DFT results

chalcopyrite CuAlSe2 (I-42d), electrons | PBEsol on HSE06 bands | highest phonon energy: 48 meV